DFT results

Q: What does r2SCAN with HSE06's shift give for amorphous In40Zn37Zr23 oxide (remark: a learned potential made the glass)?
A: The n(633 nm) is 2.094.

Task: estimate the DFT (r2SCAN) result for YCo2P2 [P4/nmm, tetragonal].
Answer: absorptive part of the interband relative permittivity at 3 eV 10 and absorptive part of the interband relative permittivity at 5 eV 9.0

Task: estimate the r2SCAN+U result for Na3Co2SbO6 [C2/m].
Answer: spin splitting between the valence band edges 0.11 eV and E_CBM(opposite spin) − E_CBM 0.13 eV

Q: What does DFT (r2SCAN) give for Y2Ag3AuAl4 [P-4m2, tetragonal]?
A: The λ at the reflectance dip is 540 nm and the R at the reflectance dip is 41 %.

Task: estimate the r2SCAN+rVV10 result for a-Si0.81Li0.12B0.07O1.78 (remark: a learned potential made the glass).
Answer: amorphous limit of thermal conductivity (Cahill–Pohl) at 300 K 1.0 W/(m·K), Cahill–Pohl κ_min in the high-temperature limit 1.2 W/(m·K), longitudinal acoustic (LA) sound velocity v_LA 5.71 km/s and v_T 3.43 km/s

Task: estimate the r2SCAN shifted to the HSE06 gap result for TlErMo2O8 [P-3m1, trigonal] (remark: 4f levels left out).
Answer: lowest photon energy with direct absorption coefficient α_dir ≥ 1 μm⁻¹ 5.09 eV, computed offset of the absorption onset above the band gap 0.03 eV, lowest photon energy with direct absorption coefficient α_dir ≥ 10 μm⁻¹ 5.45 eV, direct-transition absorption coefficient α(589 nm) 0.00 per μm and maximum theoretical PV efficiency for a 0.5-micrometer-thick absorber (direct absorption only) 0.0 %

Task: estimate the DFT (r2SCAN) result for Mg2Sn3 [Imma, orthorhombic].
Answer: absorptive part of the interband relative permittivity at 3 eV 10 and absorptive part of the interband relative permittivity at 5 eV 3.2

Q: What does r2SCAN+rVV10 give for RaSbO2At [Cmcm, orthorhombic]?
A: The energy above the convex hull is 0.0 meV atom⁻¹, the volumetric mass density is 7.36 g/cm3 and the heat of formation with spin-orbit effects included is -1.908 eV per atom.

Q: What does hybrid DFT (HSE06) give for KCoTaS3 [P21/m]?
A: The computed minimum vertical gap between the valence and conduction bands is 0.91 eV.

Task: estimate the DFT (r2SCAN) result for LaY2Pt2AgIn3 [Amm2, orthorhombic].
Answer: absorptive part of the interband relative permittivity at 0.5 eV 36, absorptive part of the interband relative permittivity at 0.75 eV 23, absorptive part of the interband relative permittivity at 1 eV 25, absorptive part of the interband relative permittivity at 1.25 eV 34, absorptive part of the interband relative permittivity at 1.5 eV 31 and absorptive part of the interband relative permittivity at 2 eV 19

Q: What does DFT (r2SCAN) give for Dy6Ni2Sn [Immm, orthorhombic]?
A: The maximum ρλ over the transport axes is 38.9 ×10⁻¹⁶ Ω m².

Task: estimate the DFT (r2SCAN) result for In4N3Sb [Pm, monoclinic].
Answer: V/N 19.4 Å^3/atom

Task: estimate the DFT (r2SCAN) result for Ca2AgCuF8 [P-1, triclinic].
Answer: effective valence band density of states (300 K) 8.2e+20 per cm³, energy offset ΔE to the next same-spin valence band 0.05 eV and ΔE to VB top of opposite spin 0.22 eV

Task: estimate the HLE17 result for Sb3Ga3N5As [P3m1, trigonal] (on the lattice of In3Ga3N5As).
Answer: computed bandgap 0.00 eV

Task: estimate the LAK result for Zr5C2N3 [P-6m2, hexagonal] (on the lattice of Nb5C2N3).
Answer: electronic DOS in a window of about ±0.2 eV centered on the Fermi energy 0.414 states/eV per atom

Task: estimate the r2SCAN with spin–orbit coupling result for Ni2MnIn [Fm-3m].
Answer: Ni orbital moment for magnetization along the a axis 0.034 μB and Mn orbital moment for magnetization along the a axis 0.012 μB

Task: estimate the DFT (PBEsol) result for Sc3SnC2 [P6_3/mmc, hexagonal].
Answer: lowest optical-branch frequency at the BZ center (negative for an imaginary mode) 49.51 cm⁻¹

Task: estimate the r2SCAN with HSE06 band edges result for As-site O in chalcopyrite magnesium germanium arsenide (in the growth that favours it most).
Answer: formation energy at the VBM for charge state +1 2.73 eV, formation energy at the VBM for charge state 0 2.75 eV and formation energy at the VBM for charge state -1 3.46 eV

Task: estimate the DFT (r2SCAN) result for CsAg2Ca2F7 [I4/mmm, tetragonal].
Answer: mean Bader charge on cesium atoms 0.91 e, mean Bader charge on silver atoms 0.75 e, mean Bader charge on calcium atoms 1.68 e and mean Bader charge on fluorine atoms -0.82 e

Task: estimate the RS-DDH result for cubic perovskite potassium vanadium trifluoride (remark: not the ground state).
Answer: computed largest eigenvalue gap in the neighborhood of the Fermi level 5.276 eV, computed gap between the highest occupied and lowest unoccupied levels 5.276 eV and largest single-site spin moment (m_max) 2.442 μB

Q: What does PBEsol+DMFT give for VZnGa2 [P4/mmm, tetragonal]?
A: The max. long-lived d moment (PM state) is 1.033 μB, the maximum short-time (τ = 0) d-shell moment is 2.155 μB and the quasiparticle mass renormalization is 1.916.

Q: What does r2SCAN+rVV10 give for Ba4CeS6 [R-3c, rhombohedral]?
A: The n(Ba 5p) per atom summed over filled states is 6.0, the mean energy of the filled barium 5p states measured from the valence band edge is -11.81 eV, the n(Ce 5d) per atom summed over filled states is 2.3, the n(Ce 4f) per atom summed over filled states is 1.0, the mean energy of the filled cerium 4f states measured from the valence band edge is -0.56 eV and the n(S 3p) per atom summed over filled states is 5.1.

Q: What does r2SCAN shifted to the HSE06 gap give for RbAg2Hg2F7 [Immm, orthorhombic]?
A: The long-wavelength refractive index is 1.72, the ion-clamped dielectric constant is 2.96, the refractive index n (λ = 589 nm) is 1.78, the Δn(λ → ∞) is 0.057, the optical anisotropy Δn (589 nm) is 0.082 and the lowest photon energy with direct absorption coefficient α_dir ≥ 1 μm⁻¹ is 2.51 eV.

Q: What does HISS give for GdSeO3Cl [Pnma, orthorhombic]?
A: The magnetic moment per atom is 1.17 μB/atom.

Q: What does DFT (r2SCAN) give for CoPd5Si2 [P21/m]?
A: The energy relative to competing phases is 88 meV atom⁻¹ and the density of states at the Fermi level is 0.29 per eV per atom.

Task: estimate the DFT (r2SCAN) result for Fe5Ni4 [I4/mmm, tetragonal].
Answer: volumetric mass density 8.43 g/cm3, energy relative to competing phases 9 meV atom⁻¹, E_coh per atom 4.75 eV per atom and density of states at the Fermi level 0.64 per eV per atom

Task: estimate the optB88-vdW result for MgCu2SiTe4 [I-42m, tetragonal].
Answer: second-order elastic constant C33 62.03 GPa, second-order elastic constant C44 25.72 GPa, Poisson's ratio (Hill) 0.336, isotropic aggregate V_P 3.943 km/s, transverse sound velocity v_t of the polycrystalline aggregate 1.958 km/s and elastic Debye temperature θ_D 213.7 K

Q: What does DFT (r2SCAN) give for Pd2AgGa [P4/mmm, tetragonal]?
A: The G is 46.0 GPa, the modulus of elasticity is 125 GPa, the Poisson's ratio σ is 0.36, the volumetric mass density is 10.7 g/cm3, the inverse volume compressibility is 145 GPa and the elastic anisotropy (universal index) is 0.82.

Task: estimate the HSE06+D3 result for InAlSSe [Pm, monoclinic].
Answer: V/N 26.1 Å^3/atom

Task: estimate the DFT (r2SCAN) result for Sr4MgTi3O12 [Im-3m].
Answer: formation energy per atom -3.12 eV per atom

Task: estimate the vdW-DF3-opt1 result for Te-site Bi (next to 4 Cd) in PbCd3Se2Te2 [Cm, monoclinic] (1 in 8) (remark: doubtful: it includes the strain energy of another functional's geometry).
Answer: energy of substitution 1.51 eV

Task: estimate the B1WC result for AlB3N4 [P-4m2, tetragonal] (+1.2% biaxial strain in the (001) plane).
Answer: computed bandgap 4.61 eV